DFT results

When In$_{3}$Rh (P4$_{2}$/mnm, no. 136) is calculated with r²SCAN, the net moment is 0.00 μB/formula unit. We ran r2SCAN+U on Ca$_{7}$Mn$_{5}$O$_{22}$SrTi$_{3}$ (P1, no. 1) and found that its net moment is 11.00 μB/formula unit.